Experiment gives unstrained ZnTe (F-43m) a band gap of 2.26 eV (bulk). When hexagonal zinc telluride in P6422 ((11-20) plane strained biaxially by -1.2%) is calculated with M05, the calculated bandgap is 1.93 eV.
When tetragonal BiPd14Y in P4/mmm is calculated with hybrid DFT (HSE06), the calculated bandgap is 0.00 eV.
When trigonal NbNpBaO6 in P-31c is calculated with hybrid DFT (HSE06), the calculated E_g^dir is 2.98 eV.
We ran DFT (r2SCAN) on tetragonal Ga2Sc5Sb in I4/mcm and found that its magnitude of the Sb quadrupole coupling constant is 34.4 MHz and its frequency of the uppermost Sb NQR line is 10.3 MHz.
When CoAuAg2 in R3m is calculated with EAM (force field), the elastic constant C44 is 34.42 GPa, the polycrystalline Poisson's ratio ν (Hill average) is 0.360, the aggregate compressional wave velocity V_P is 3.844 km/s, the polycrystalline transverse sound velocity is 1.799 km/s and the θ_D^el is 241.4 K.
When hexagonal indium monosulfide in P63/mmc is calculated with r2SCAN+rVV10, the shortest In–S bond length is 2.52 Å.
We ran r2SCAN+rVV10 on I41/amd YSi2(001) on Fd-3m LiGa(100) and found that its work per unit area to separate the interface into two free surfaces is 1.68 J m-2, its minimum distance across the interface d_min is 2.39 Å and its contact potential difference Φ(film) − Φ(substrate) is 0.78 eV.
When ZnIn2Te4 in P-42m is calculated with r2SCAN + SOC (remark: The undoped crystal's own electrons and holes change the coefficient by 10 μV/K or more up to 10¹⁸ per cm³ at 900 K, and the second set's often at heavier doping and lower temperature too. Those values hang on the gap, and on giving electrons and holes the same relaxation time. r2SCAN usually makes a gap too narrow. HSE06 gives these bands a gap of 1.23 eV), the 600 K thermoelectric power (TEP) without doping is -413 μV/K and the 900 K thermoelectric power (TEP) without doping is -315 μV/K.
When C18H15AlCl3P in P-1 is calculated with r2SCAN+rVV10, the principal EFG component V_zz at the Al site is 0.99 ×10²¹ V/m², the asymmetry parameter of the electric field gradient at Al is 0.71, the magnitude of the Al quadrupole coupling constant is 3.51 MHz, the frequency of the uppermost Al NQR line is 0.975 MHz, the principal EFG component V_zz at the P site is -6.94 ×10²¹ V/m² and the asymmetry parameter of the electric field gradient at P is 0.04.
We ran DFT (r2SCAN) on tetragonal Ru2MoHf3 in P4/mmm and found that its modulus of rigidity (G) is 88.5 GPa, its tensile modulus is 231 GPa, its Poisson's ratio is 0.30, its crystallographic density D_x is 13.4 g/cc, its bulk modulus (K) is 194 GPa and its universal elastic anisotropy index is 0.11.
We ran DFT (PBEsol) on monoclinic VSb4 in C2/c and found that its atomic volume is 25.7 Å^3/atom.
When TlCoCrSe3 in P21/m is calculated with DFT (r2SCAN), the Curie–Weiss temperature is -282 K.